Crystal, Space group, Theory, Remark, Result
hexagonal ScMgB₄, No. 191, DFT-r2SCAN, -, unit cell volume 58.98 Å³; number of atoms in the cell 6; volume per atom 9.830 Å³
Sr5CdP2F, I4/mcm, DFT-r2SCAN, -, unit cell volume 1070 Å³; number of atoms in the cell 36; volume per atom 29.73 Å³
monoclinic CaAsPN₄, No. 9, DFT-PBEsol, -, unit cell volume 351.6 Å³; number of atoms in the cell 28
MnCoAl, P4mm, DFT-r2SCAN, -, unit cell volume (6 atoms) 73.44 Å³
rhombohedral NaBO₂, No. 167, rVV10, -, "unit cell volume (hexagonal axes, Z = 18) 784.1 Å³; volume per atom 10.89 Å³"
Ag2CrO2, P-3m1, DFT-r2SCAN, -, unit cell volume 65.15 Å³; number of formula units Z 1; volume per atom 13.03 Å³
trigonal Mg₃W₇N₁₂, No. 162, DFT-r2SCAN, -, unit cell volume (22 atoms) 224.0 Å³
triclinic ZnCo₃Te₄O₁₂, No. 2, r2SCAN+rVV10, not the ground state, unit cell volume (Z = 1) 237.4 Å³
NaLaMgH6, P3, r2SCAN+rVV10, -, unit cell volume 98.10 Å³; number of formula units Z 1
monoclinic Ca₄MgRu, No. 15, DFT-r2SCAN, -, unit cell volume (24 atoms) 751.4 Å³; volume per atom 31.31 Å³
green phase BaDy₂CuO₅, -, r2SCANh, -, unit cell volume (Z = 4) 487.8 Å³
HfTi4Se10, P-3m1, r2SCAN+rVV10, -, unit cell volume 340.3 Å³; number of formula units Z 1
tetragonal Cs₂Cd₂F₄BrCl, No. 107, SevenNet-0 (machine-learned potential), -, unit cell volume 547.2 Å³; number of atoms in the cell 20
Sr2GeTcO6, P4/mcc, r2SCAN+rVV10, -, unit cell volume 232.8 Å³; number of atoms in the cell 20
orthorhombic GaB₄N₄Sb, No. 44, PET-MAD-S 1.6 (machine-learned potential), doubtful: it relaxed to a cell whose proportions differ from the given one's by over 8%, unit cell volume 180.3 Å³; number of formula units Z 2
tetragonal BeF₂, No. 82, DFT-PBE, -, unit cell volume (30 atoms) 599.1 Å³
triclinic C₁₃H₁₆Ru, No. 2, rVV10, -, unit cell volume 499.1 Å³; number of atoms in the cell 60; volume per atom 8.319 Å³
TaNbCo2Si2, P-4m2, DFT (LDA), -, unit cell volume 85.10 Å³; number of atoms in the cell 6
tetragonal Ag₂CuIn, No. 119, DFT-PBEsol, -, unit cell volume (Z = 2) 131.4 Å³; volume per atom 16.42 Å³
SnGe4Si, Imm2, SevenNet-l3i5 (machine-learned potential), -, unit cell volume 297.6 Å³; number of atoms in the cell 12
tetragonal MgYZn₂In, No. 119, OFR2, -, unit cell volume 202.8 Å³; number of atoms in the cell 10
orthorhombic KU₂Te₆, No. 71, DFT-PBEsol, -, unit cell volume (18 atoms) 582.1 Å³; volume per atom 32.34 Å³
PdSn3O8, R-3m, r2SCAN+U+rVV10, -, unit cell volume (hexagonal axes) 437.8 Å³; number of atoms in the cell 36
monoclinic Cs₂GeS₃, No. 12, DFT-r2SCAN, -, unit cell volume (Z = 4) 834.1 Å³
alluaudite-type NaFe₃(PO₄)₃, -, r2SCAN+U, -, unit cell volume 848.2 Å³; number of atoms in the cell 76
zinc-blende MgS, -, DFT-r2SCAN, -, unit cell volume 180.7 Å³; number of formula units Z 4; volume per atom 22.59 Å³
orthorhombic K₂CrCl₄, No. 64, r2SCAN+rVV10, -, unit cell volume (28 atoms) 744.8 Å³
PbWSe4, P2/m, vdW-DF, -, unit cell volume 170.7 Å³; number of atoms in the cell 6
triclinic Si₂BrF₇, No. 1, rev-vdW-DF2, -, unit cell volume 188.3 Å³; number of formula units Z 1
VWPd4, P4/mmm, DFT-PBEsol, -, unit cell volume (6 atoms) 86.08 Å³
SiGeS2, Cm, rVV10, -, unit cell volume 187.7 Å³; number of atoms in the cell 8; volume per atom 23.47 Å³
orthorhombic TiCoNi₂, No. 38, DFT-r2SCAN, -, unit cell volume (32 atoms) 366.1 Å³